Calculated properties

formula	space group	method	result
TaIrGe	F-43m, No. 216	DFT-PBEsol	conventional cell volume 211.9 Å³; number of atoms in the cell 12
CsTlI2	Fm-3m, No. 225	HSEsol	unit-cell volume (Z = 4) 649.0 Å³; volume per atom 40.56 Å³
Hf4Nb3C6	R-3m, No. 166	DFT-r2SCAN	unit cell volume (hexagonal axes, Z = 3) 535.2 Å³
ordered AlP0.5Sb0.5	Fdd2, No. 43	DFT-PBEsol	unit cell volume 781.8 Å³; number of atoms in the cell 32; volume per atom 24.43 Å³
CuBe3	I4/mmm, No. 139	DFT-r2SCAN	unit cell volume (Z = 4) 140.3 Å³
VNi2Si3	R3m, No. 160	DFT-r2SCAN	cell volume V (hexagonal axes) 237.2 Å³; number of formula units Z 3; volume per atom 13.18 Å³
ZnGa2SnP4	I-42m, No. 121	DFT-r2SCAN	conventional cell volume (Z = 2) 342.4 Å³
In2B2Sb3As	P3m1, No. 156	vdW-DF-cx	cell volume V (Z = 1) 197.6 Å³
Fe3Co	Pmma, No. 51	PET-OMat-S (machine-learned potential)	unit cell volume 92.01 Å³; number of atoms in the cell 8
Pd5S5O3	Cm, No. 8	DFT-r2SCAN	volume of the unit cell 428.7 Å³; number of atoms in the cell 26
TaWCoPb	P4/nmm, No. 129	DFT-r2SCAN	conventional cell volume 149.7 Å³; number of atoms in the cell 8
TcO(SO4)	C2/c, No. 15	DFT-HSE06	cell volume V 345.2 Å³; number of atoms in the cell 28; volume per atom 12.33 Å³